Calculated properties

compound	space group	case	method	remark	result
Al2BiP	I-42d, tetragonal	-	r²SCAN+rVV10 and r²SCAN	-	highest thickness-shear piezoelectric coupling K² 0.3 %; highest e_31,f under substrate clamping 0.13 C/m2; largest energy harvesting figure of merit e_31,f²/ε 0.14 GPa
Ce2Fe17C3	R-3m, rhombohedral	-	DFT-r2SCAN	-	n(C 2p) per atom summed over filled states 3.4; occupied C 2p band centre relative to E_F -4.22 eV
Mg2HgZn2Te5	R3m	at 1 GPa	MN12-SX	-	calculated minimum vertical band gap 1.478 eV
Fe3Cr2P6TeO24	R3, rhombohedral	-	r²SCAN+U shifted to the HSE06 gap	-	ordinary-ray index of refraction at a wavelength of 589 nm 1.97; RI at 589 nm (along c) 2.02
a-Ta2O5-La2O3 (molar ratio 85:15)	-	-	r²SCAN+rVV10	a learned potential made the glass	mass density ρ_m 7.338 g cm⁻³; Young's modulus 82.197 GPa; mean coordination of the cations 5.872; average bond length d_avg 2.062 angstrom; energy of formation -3.141 eV/atom
Pd2Cu2Ag3	Cmmm, orthorhombic	-	DFT-r2SCAN	-	worst-axis ρ_0λ 14.5 ×10⁻¹⁶ Ω m²
CsPrS2	R-3m, rhombohedral	S-site vacancy (V_S)	DFT-HSE06	further charges may be stable; 4f levels left out	ε(+2/+1) − E_v 2.20 eV; E_c − ε(+2/+1) 0.81 eV
RuOF	P21/c, monoclinic	-	DFT-r2SCAN	-	magnetic moment per atom 0.00 μB/atom
Sc2Au3Al5	Cmc21, orthorhombic	-	DFT-r2SCAN	-	mean Bader basin volume V_Bader of Sc 11.8 Å³; mean Bader basin volume V_Bader of Au 34.9 Å³; mean Bader basin volume V_Bader of Al 9.8 Å³
Fm-3m DyH2(111) on Fm-3m GeTe(111)	-	-	r²SCAN+rVV10	this method failed a lab check: work of separation	ideal work of separation 0.95 J/m²
Sc5As4Se	I4/m, tetragonal	spin-orbit: if heavy	DFT-r2SCAN	-	lowest principal value of ρ_e-ph at 300 K from r2SCAN with any correction for spin-orbit interaction 16.22 μΩ cm; resistivity anisotropy ρ_max/ρ_min (r2SCAN, with any spin-orbit correction) 1.05; phonon-limited electrical resistivity at 77 K from the Ziman formula 1.65 μΩ cm; d ln ρ_e-ph/dT at T = 300 K (r2SCAN, SOC-corrected where applicable) 0.389 % per K; r2SCAN Drude scattering time τ of electrons at 300 K, including any SOC correction 23.8 fs; unscreened plasma frequency (r2SCAN, spin-orbit corrected where applicable) 3.50 eV
charge-disproportionated CaFeO3	-	-	r²SCAN+U	-	d ln M/d ln V 0.27; inverse volume compressibility 171 GPa